{"compound": "W(110) in contact with TaN(110) (rock salt type)", "method": "r2SCAN+rVV10", "interface spacing [angstrom]": 2.02}
{"compound": "Rh(111) in contact with pseudobrookite-type Ta₃N₅(110)", "method": "r2SCAN+rVV10", "interface spacing [angstrom]": 1.69}
{"compound": "Sb(0001) on ZnWO4(010) (wolframite structure)", "method": "r2SCAN+rVV10", "interface spacing [angstrom]": 2.66}
{"compound": "La(111) in contact with spinel-type ZnGa₂O₄(001)", "method": "r2SCAN+rVV10", "interface spacing [angstrom]": 1.65}
{"compound": "Pb(111) in contact with ZrO₂(101) (tetragonal zirconia type)", "method": "r2SCAN+rVV10", "interface spacing [angstrom]": 2.83}
{"compound": "Nb(110) in contact with fluorite-type PbF₂(110)", "method": "r2SCAN+rVV10", "interface spacing [angstrom]": 2.13}
{"compound": "Rh(001) in contact with scheelite-type CaWO₄(001)", "method": "r2SCAN+rVV10", "interface spacing [angstrom]": 1.96}
{"compound": "Pd(001) in contact with ZrO₂(110) (polar orthorhombic hafnia type)", "method": "r2SCAN+rVV10", "interface spacing [angstrom]": 2.07}
{"compound": "Rh(111) on CoSi(001) (FeSi structure)", "method": "r2SCAN+rVV10", "interface spacing [angstrom]": 1.85}
{"compound": "Os(0001) on AlF3(01−12) (rhombohedral trifluoride structure)", "method": "r2SCAN+rVV10", "interface spacing [angstrom]": 2.14}
{"compound": "Sb(0001) on CaSnO3(001) (orthorhombic perovskite structure)", "method": "r2SCAN+rVV10", "interface spacing [angstrom]": 2.09}
{"compound": "Al₃Sc(111) in contact with ThH2-type Pt₂Si(101)", "method": "r2SCAN+rVV10", "interface spacing [angstrom]": 1.35}
{"compound": "Al(111) on LiTaO3(11−20) (lithium niobate structure)", "method": "r2SCAN+rVV10", "interface spacing [angstrom]": 1.88}
{"compound": "Cr(110) in contact with rock salt-type VC(110)", "method": "r2SCAN+rVV10", "interface spacing [angstrom]": 1.47}
{"compound": "Mo(110) on PbWO4(101) (scheelite structure)", "method": "r2SCAN+rVV10", "interface spacing [angstrom]": 2.02}
{"compound": "W(110) on BeO(11−20) (wurtzite structure)", "method": "r2SCAN+rVV10", "interface spacing [angstrom]": 2.20}